Computed values

According to HSE06, Al3InAs4 (Pmm2, no. 25) (in the InAl3P4 lattice) has a theoretical smallest direct gap of 1.835 eV.
At the r2SCAN level, a RhCuSr3O6(11-1) slab (C2/c, no. 15) shows a surface ionization energy of 2.6 eV.
At the r²SCAN with HSE06 band edges level, a-SiO2 with a Pt3Cr metal gate (remark: a learned potential made the glass; doubtful) shows a hole barrier of 4.31 eV.
According to r2SCAN, Cr23C6-type Co21Mo2B6 has a field gradient Vzz (Mo) of 0.00 ×10²¹ V/m², a field gradient Vzz (B) of 0.37 ×10²¹ V/m², a field gradient's asymmetry (B) of 0.00, a quadrupole coupling size (B) of 0.362 MHz and a highest NQR line (B) of 0.181 MHz.
According to r²SCAN+U, Ca3CuNi2P4O16 (C2/c, no. 15) has a mean Bader charge (Ca) of 1.68 e, a mean Bader charge (Cu) of 1.27 e, a mean Bader charge (Ni) of 1.39 e, a mean Bader charge (P) of 3.87 e and a mean Bader charge (O) of -1.54 e.
At the HSE06 level, LuLiC (F-43m, no. 216) (in the LiScC lattice) shows a theoretical band gap of 1.4 eV.
At the r2SCAN level, UCrBa2S6 (C2/m, no. 12) shows a mean Bader basin volume (Ba) of 26.5 Å³, a mean Bader basin volume (Cr) of 9.6 Å³, a mean Bader basin volume (U) of 17.8 Å³ and a mean Bader basin volume (S) of 27.0 Å³.
At the r2SCAN level, AlSc2Na3Se6 (C2/m, no. 12) shows an electron effective mass of 0.66 electron masses.
At the r²SCAN+rVV10 level, SnCdAsP (R3m, no. 160) shows an electrons per atom (filled shells, Cd 4d) of 10, a band centre from the Fermi level (filled shells, Cd 4d) of -8.61 eV, an electrons per atom (filled shells, Sn 5s) of 1.3, a band centre from the Fermi level (filled shells, Sn 5s) of -8.41 eV, an electrons per atom (filled shells, Sn 5p) of 2.2 and an electrons per atom (filled shells, As 4s) of 1.7.
According to r²SCAN+rVV10, MgLa3O (Cmmm, no. 65) has a mean Bader charge (La) of 0.71 e, a mean Bader charge (Mg) of -0.67 e and a mean Bader charge (O) of -1.46 e.
According to r²SCAN with HSE06 band edges, Cl on O's site in tetragonal scheelite BiVO4 (I41/a) (remark: further charges may be stable) has a transition level above valence band (+1/0) of 2.23 eV and a transition level below conduction band (+1/0) of 1.05 eV.
According to r²SCAN + spin-orbit coupling, BeNa2Cl4 (Pnma, no. 62) has a valence spin splitting of 0.00 meV, a valence spin splitting coefficient α of 0.00 eV Å, a conduction spin splitting of 0.00 meV and a conduction spin splitting coefficient α of 0.00 eV Å.
According to r2SCAN, PaYGe2O8 (I-4m2, no. 119) has an electron density of states mass of 30 m_e, an effective density of conduction states at 300 K of 4.2e+21 per cm³, a distance to the next conduction band of 0.00 eV, a hole mass of 2.2 m_e, a hole density of states mass of 13 m_e and an effective density of valence states at 300 K of 1.2e+21 per cm³.
According to r2SCAN, a FeC3O3S(001) slab (P-1, no. 2) (spin-unpolarized) has a surface energy of 0.0 J/m².
At the r2SCAN level, PdRh3Sr2Ge4 (P-4m2, no. 115) shows a quadrupole coupling size (Pd) of 109 MHz and a highest NQR line (Pd) of 32.8 MHz.
According to r2SCAN, tetragonal perovskite CrSrO3 has a mean spins with what they induce (Cr) of 1.93 μB.
At the r2SCAN level, Ga5CoYb (P4/mmm, no. 123) shows a resistivity times mean free path along worst axis of 24.1 ×10⁻¹⁶ Ω m².
According to DD-RSH-CAM, BaAlGaSe4 (Ama2) has a theoretical smallest direct gap of 4.104 eV.
According to r²SCAN+rVV10, rock-salt ErSb has an absorption of a small sphere in water (400 to 700 nm) of 12 μm²/μm³ and an absorption of a small sphere in water (700 to 1350 nm) of 4.5 μm²/μm³.
According to r²SCAN + spin-orbit coupling, electrons in Cs2S2O8 (P21/c) (remark: The electrons are so heavy that they may hop rather than move in bands, which the calculation assumes) has a Seebeck coefficient at 600 K (doping 1e+18 per cm³) of -782 μV/K, a Seebeck coefficient at 600 K (doping 1e+19 per cm³) of -583 μV/K, a Seebeck coefficient at 600 K (doping 1e+20 per cm³) of -384 μV/K and a Seebeck coefficient at 600 K (doping 1e+21 per cm³) of -177 μV/K.
At the r²SCAN+U level, Fe6Sr4O13 (Iba2, no. 45) shows an electrons per atom (filled shells, Fe 3d) of 5.7, a band centre from the valence band top (filled shells, Fe 3d) of -6.16 eV, an electrons per atom (filled shells, O 2p) of 5.2 and a band centre from the valence band top (filled shells, O 2p) of -3.20 eV.
At the r²SCAN + spin-orbit coupling level, holes in warwickite-type MgScO4B shows a Seebeck coefficient at 900 K (doping 1e+18 per cm³) of 820 μV/K, a Seebeck coefficient at 900 K (doping 1e+19 per cm³) of 621 μV/K, a Seebeck coefficient at 900 K (doping 1e+20 per cm³) of 423 μV/K and a Seebeck coefficient at 900 K (doping 1e+21 per cm³) of 227 μV/K.
At the r²SCAN+rVV10 level, a W(100) contact to single-layer phosphorene (remark: the sheet didn't stay whole) shows a unrelaxed work of separation of 7.048 J/m², a spacing of 1.565 Å, a work function of the contact of 4.200 eV and a change of vacuum level on adding the sheet of 0.257 eV.
According to r²SCAN+U, Sr3Ce(CO3)3(PO4) (R3m) has a site moments (Ce) of 0.95 μB.